First-principles data

orthorhombic CsZr28Se30 (Pmm2, orthorhombic) / r2SCAN / cell volume 1257 Å³ / number of formula units Z 1
HgAs2 (I4122) / PBEsol / unit cell volume (12 atoms) 303.2 Å³
monoclinic C10H18 (P21/c, monoclinic) / r²SCAN+rVV10 / unit cell volume 445.8 Å³ / number of formula units Z 2
monoclinic LaBi3Mo4N12 (C2, monoclinic) / r2SCAN / unit cell volume (40 atoms) 663.3 Å³
rhombohedral WRu2Co (R-3m, rhombohedral) / PET-OMat-S (machine-learned potential) / cell volume V (hexagonal axes, 12 atoms) 166.6 Å³
orthorhombic Zn29In2O32 (Amm2, orthorhombic) / r2SCAN / cell volume (126 atoms) 1467 Å³
BaCaAuBi (P4/nmm) / r2SCAN / volume of the conventional unit cell (8 atoms) 250.7 Å³
trigonal ordered In0.5Al0.5As (P3m1, trigonal) / PBEsol / conventional cell volume (12 atoms) 305.0 Å³
NaI (Fm-3m) / r²SCAN+rVV10 / unit-cell volume 261.8 Å³ / number of atoms in the cell 8
tetragonal BaSrTi2N4 (P4mm, tetragonal) / r2SCAN / volume of the conventional unit cell 122.1 Å³ / number of formula units Z 1
Bi3AsSe3O4 (Amm2) / SevenNet-l3i5 (machine-learned potential) / unit-cell volume 431.2 Å³ / number of formula units Z 2
rhombohedral Li4CaN2 (R-3m, rhombohedral) / PET-OMat-S (machine-learned potential) / unit cell volume (hexagonal axes, Z = 3) 258.7 Å³
hexagonal MgBe3Se4 (P63mc, hexagonal) / r2SCAN / cell volume (16 atoms) 309.8 Å³
tetragonal Lu2NO (P4/mmm, tetragonal) / SevenNet-l3i5 (machine-learned potential) / unit-cell volume (4 atoms) 51.74 Å³ / volume per atom 12.93 Å³
A15 Mo3Al / r2SCAN / volume of the unit cell (Z = 2) 121.0 Å³ / volume per atom 15.12 Å³
orthorhombic CdMnS2 (Pmm2, orthorhombic) / MACE-MPA-0 (machine-learned potential) (remark: not the ground state) / cell volume V (12 atoms) 289.3 Å³
tetragonal Mo2Si (I4/mmm, tetragonal) / TPSS / unit cell volume 86.57 Å³ / number of atoms in the cell 6 / volume per atom 14.43 Å³
tetragonal MgCuO2 (P4mm, tetragonal) / LDA (remark: doubtful: it relaxed to a cell whose proportions differ from the given one's by over 8%) / volume of the conventional unit cell (12 atoms) 129.7 Å³
monoclinic tantalum pentoxide (Ta2O5) (C2/m, monoclinic) / PET-OMat-S (machine-learned potential) / unit cell volume 260.9 Å³ / number of atoms in the cell 14
Rb7H5Se (Cmcm) / r²SCAN+rVV10 / volume of the unit cell 1527 Å³ / number of formula units Z 4
rhombohedral Hf2Mn3Ga (R-3m, rhombohedral) / r2SCAN / volume of the unit cell (hexagonal axes, Z = 3) 257.5 Å³ / volume per atom 14.31 Å³
SiO2 (I-42d) / r²SCAN+D4 / volume of the conventional unit cell 174.4 Å³ / number of formula units Z 4
tetragonal Ag2BiO4 (P43, tetragonal) / r2SCAN / conventional cell volume 373.5 Å³ / number of atoms in the cell 28 / volume per atom 13.34 Å³
rhombohedral PdTiF6 (R-3, rhombohedral) / r2SCAN / unit cell volume (hexagonal axes, Z = 3) 324.5 Å³